First-principles data

With a search for surface states (r2SCAN), we obtain for TlSe-type TlInS2 (space group I4/mcm) a computed in-gap extent of unoccupied surface states below the bulk CBM of 0.00 eV, a computed energy by which filled surface states extend into the bandgap of 0.00 eV and a computed portion of the bandgap spanned by surface states of 0.00 eV.
Calculations on tetragonal Zn2SnSiP4 (space group I-4) with a search for surface states (r2SCAN) (remark: may differ on a face or cut of like energy) yield a computed in-gap extent of unoccupied surface states below the bulk CBM of 0.66 eV, a computed energy by which filled surface states extend into the bandgap of 0.00 eV and a computed portion of the bandgap spanned by surface states of 0.66 eV.